DFT results

Within DFT-r2SCAN, CaPdIn2 (Cmcm, No. 63) is found to have a volume of the unit cell (16 atoms) of 363.7 Å³ and a volume per atom of 22.73 Å³.

ordered ZnS0.5Se0.5 (P-4m2, No. 115) was studied in rVV10, where its cell volume V equals 88.28 Å³, its number of atoms in the cell equals 4 and its volume per atom equals 22.07 Å³.

GeH3BrClF (Pnma, No. 62) was studied in PET-MAD-S 1.6+D3(BJ) (machine-learned potential), where its unit cell volume equals 569.6 Å³ and its number of formula units Z equals 4.

Within DFT-r2SCAN, Ba2LuO3(O2) (Cm, No. 8) is found to have a unit cell volume (Z = 2) of 265.9 Å³.

Within DFT-PBE, MnFeTe2 (P-3m1, No. 164) is found to have a cell volume V of 79.31 Å³ and a number of formula units Z of 1.

Cs3Rb2ThP3 (C2/m) was studied in r2SCAN+rVV10, where its cell volume (Z = 4) equals 1467 Å³ and its volume per atom equals 40.74 Å³.

HfTi3SiC2 (Cmcm, No. 63) was studied in MACE-MPA-0 (machine-learned potential), where its cell volume V (28 atoms) equals 374.3 Å³ and its volume per atom equals 13.37 Å³.

MgMn2Se4 (Fd-3m, No. 227) was studied in SevenNet-0 (machine-learned potential), where its volume of the unit cell equals 1292 Å³ and its number of atoms in the cell equals 56.

K2Ti7Mn2O19 (C2/m, No. 12) was studied in PBE+U, where its volume of the conventional unit cell (60 atoms) equals 732.0 Å³.

NdNi6Sn6 (Cmcm, No. 63) was studied in DFT-PBE, where its volume of the conventional unit cell (Z = 4) equals 898.0 Å³ and its volume per atom equals 17.27 Å³.

Within DFT-r2SCAN, TaMnB (Pnma) is found to have a volume of the unit cell of 135.7 Å³ and a number of atoms in the cell of 12.

MnCrP2 (P6_3/mmc, No. 194) was studied in DFT-PBEsol, where its volume of the conventional unit cell equals 95.21 Å³, its number of formula units Z equals 2 and its volume per atom equals 11.90 Å³.